Calculated properties

BaErCuS3 (No. 63) by r2SCAN + SOC -> undoped conductivity over relaxation time (a, 900 K) 0.0019 ×10¹⁸ per Ω m s, undoped conductivity over relaxation time (b, 900 K) 0.00075 ×10¹⁸ per Ω m s, undoped conductivity over relaxation time (c, 900 K) 0.00076 ×10¹⁸ per Ω m s
CdFe(SO4)2 (No. 12) by r2SCAN+U -> mean spins with what they induce (Fe) 4 μB
BaAs2P (No. 12) by r2SCAN + SOC (remark: The undoped crystal's own electrons and holes change the coefficient by 10 μV/K or more up to 10¹⁸ per cm³ at 600 K and up to 10¹⁹ at 900 K, and the second set's often at heavier doping and lower temperature too. Those values, of which some even have their sign reversed, hang on the gap, and on giving electrons and holes the same relaxation time. r2SCAN usually makes a gap too narrow. HSE06 gives these bands a gap of 0.91 eV) -> undoped conductivity over relaxation time (third, 300 K) 5.4e-06 ×10¹⁸ per Ω m s, undoped conductivity over relaxation time (third, 600 K) 0.0061 ×10¹⁸ per Ω m s, undoped conductivity over relaxation time (third, 900 K) 0.088 ×10¹⁸ per Ω m s
Ti2FePt9 (No. 123) by DFT (r2SCAN) -> states at the Fermi level per eV per atom of its element (Ti 3d) 0.17, states at the Fermi level per eV per atom of its element (Fe 3d) 0.44, states at the Fermi level per eV per atom of its element (Pt 5d) 0.41
Ba2CrNbO6 (No. 194) by DFT (r2SCAN) -> Curie Weiss temperature -337 K
Ba2OsP2 (No. 139) by DFT-LDA -> magnetic moment 0.1 μB per atom
YMn2CP (No. 63) by DFT (r2SCAN) -> field gradient Vzz (Y) 8.82 ×10²¹ V/m², field gradient's asymmetry (Y) 0.16, field gradient Vzz (Mn) -4.16 ×10²¹ V/m², field gradient's asymmetry (Mn) 0.83, quadrupole coupling size (Mn) 33.2 MHz, highest NQR line (Mn) 9.04 MHz
h-yttrium indium oxide, negative charge carriers (e⁻) by r2SCAN + SOC -> Seebeck coefficient at 300 K (doping 1e+18 per cm³) -375 μV/K, Seebeck coefficient at 300 K (doping 1e+19 per cm³) -187 μV/K, Seebeck coefficient at 300 K (doping 1e+20 per cm³) -60 μV/K
KPuH2Br8 (No. 2) by r2SCAN+rVV10 -> band centre from the valence band top (filled shells, H 1s) -4.72 eV, electrons per atom (filled shells, Br 4p) 5.2, band centre from the valence band top (filled shells, Br 4p) -1.30 eV
KCdPuTe3 (No. 63) by hybrid DFT (HSE06) -> calculated band gap 1.7 eV
FeSi-type chromium monogermanide by PBEsol+DMFT -> largest lasting moment of a d shell in the paramagnet 0.907 μB, largest instantaneous moment of a d shell 2.196 μB, mass enhancement of the quasiparticles 1.967
TaW (No. 227) by DFT (r2SCAN) -> absorption of a small sphere in water (400 to 700 nm) 13 μm²/μm³, absorption of a small sphere in water (700 to 1350 nm) 5.4 μm²/μm³